DFT results

crystal & symmetry & method & remark & result \\
\hline
ordered ZrSe$_{0.5}$S$_{1.5}$ & P$\bar{3}$m1, trigonal & r2SCAN+rVV10 & - & volume of the unit cell (12 atoms) 283.3 Å³ \\
BCo$_{7}$Pd$_{2}$ & Cmcm, orthorhombic & DFT-r2SCAN & - & volume of the unit cell (40 atoms) 452.0 Å³ \\
Rb2GeF2Cl4 & I4/mmm & SevenNet-l3i5 (machine-learned potential) & - & volume of the unit cell (18 atoms) 480.6 Å³ \\
HgSeSn$_{4}$Te$_{4}$ & I4mm, tetragonal & optB88-vdW & - & volume of the unit cell 657.1 Å³; number of formula units Z 2; volume per atom 32.86 Å³ \\
BiF$_{6}$KPb & P$\bar{6}$, hexagonal & DFT-r2SCAN & - & volume of the unit cell (Z = 1) 137.2 Å³ \\
LiTlPuCl5 & C2/c & r2SCAN+U & - & volume of the unit cell 988.2 Å³; number of atoms in the cell 32; volume per atom 30.88 Å³ \\
C14H6AgN7O3 & Cm & r2SCAN+rVV10 & - & volume of the unit cell (62 atoms) 726.6 Å³ \\
BiO$_{6}$Pb$_{2}$Ta & Amm2, orthorhombic & r2SCAN+rVV10 & - & volume of the unit cell 327.9 Å³; number of formula units Z 2 \\
InCu$_{2}$BSe$_{4}$ & Fmm2 & DFT-r2SCAN & - & volume of the unit cell (Z = 4) 653.0 Å³ \\
KNi2Hg9 & P6/mmm & DFT-PBEsol & doubtful: it relaxed to a cell whose proportions differ from the given one's by over 8% & volume of the unit cell 244.2 Å³; number of atoms in the cell 12 \\
Fe$_{2}$Pt$_{3}$Rh$_{4}$ & C2/m, monoclinic & DFT-PBEsol & not the ground state & volume of the unit cell 246.0 Å³; number of formula units Z 2 \\
α-lithium gallium oxide & R$\bar{3}$m, rhombohedral & DFT-PBEsol & - & volume of the unit cell (hexagonal axes, 12 atoms) 106.5 Å³; volume per atom 8.871 Å³ \\
Al$_{3}$As$_{2}$P & I$\bar{4}$m2, tetragonal & DFT-r2SCAN & - & volume of the unit cell 264.4 Å³; number of atoms in the cell 12; volume per atom 22.03 Å³ \\
Ag$_{2}$CuSn & P3m1, trigonal & DFT-r2SCAN & - & volume of the unit cell 72.42 Å³; number of atoms in the cell 4; volume per atom 18.11 Å³ \\
Au$_{11}$CuSr & C2/m, monoclinic & DFT-r2SCAN & - & volume of the unit cell (26 atoms) 489.8 Å³; volume per atom 18.84 Å³ \\
alpha-tetraphosphorus trisulfide diiodide & - & r2SCAN+rVV10 & - & volume of the unit cell 1041 Å³; number of formula units Z 4 \\
Al$_{7}$Ta$_{4}$U$_{2}$ & R$\bar{3}$m, rhombohedral & DFT-r2SCAN & - & volume of the unit cell (hexagonal axes) 684.8 Å³; number of formula units Z 3 \\
AgAu$_{3}$In$_{2}$Y$_{2}$ & P$\bar{4}$m2, tetragonal & DFT-HSE06 & - & volume of the unit cell (8 atoms) 168.5 Å³ \\
Rb2MgClBr3 & Immm & PET-OMAD-S (machine-learned potential) & - & volume of the unit cell (14 atoms) 444.4 Å³; volume per atom 31.74 Å³ \\
N$_{2}$WZr & P$\bar{3}$m1, trigonal & MACE-MPA-0 (machine-learned potential) & - & volume of the unit cell (Z = 1) 44.80 Å³ \\
AsLa$_{2}$Sb & P4/mmm, tetragonal & DFT (LDA) & - & volume of the unit cell 121.7 Å³; number of formula units Z 1 \\
H$_{8}$I$_{10}$In$_{8}$NP & P$\bar{4}$, tetragonal & r2SCAN+rVV10 & - & volume of the unit cell 761.9 Å³; number of atoms in the cell 28 \\
Ag$_{3}$I$_{4}$Na & P$\bar{4}$3m, cubic & r2SCAN+D3(BJ) & - & volume of the unit cell (8 atoms) 295.2 Å³ \\
AlCFe$_{2}$Ru & P4/mmm, tetragonal & DFT-r2SCAN & doubtful & volume of the unit cell 58.10 Å³; number of formula units Z 1 \\
CuMo$_{2}$NbSe$_{6}$ & Pm, monoclinic & r2SCAN+rVV10 & - & volume of the unit cell (Z = 4) 792.0 Å³; volume per atom 19.80 Å³ \\
AcO$_{6}$Rh$_{2}$ & P$\bar{3}$1m, trigonal & DFT-r2SCAN & - & volume of the unit cell (Z = 1) 125.5 Å³ \\
VMo2 & I4/mmm & HISS & - & volume of the unit cell (Z = 2) 86.47 Å³ \\
Cd$_{2}$PbS$_{3}$ & P3m1, trigonal & DFT-r2SCAN & - & volume of the unit cell 340.8 Å³; number of formula units Z 2; volume per atom 28.40 Å³ \\
Hf$_{2}$Sb$_{3}$Zr$_{3}$ & P6$_{3}$/mcm, hexagonal & DFT-r2SCAN & - & volume of the unit cell 355.7 Å³; number of formula units Z 2 \\
ordered Hg$_{0.5}$Cd$_{0.5}$ & P6/mmm, hexagonal & DFT-r2SCAN & - & volume of the unit cell (2 atoms) 50.30 Å³; volume per atom 25.15 Å³ \\
alpha-cesium antimony chloride & P321, trigonal & optB86b-vdW & - & volume of the unit cell (14 atoms) 451.2 Å³ \\
HgPb$_{4}$Se$_{4}$Te & I4mm, tetragonal & PET-OMat-S (machine-learned potential) & - & volume of the unit cell (20 atoms) 605.1 Å³ \\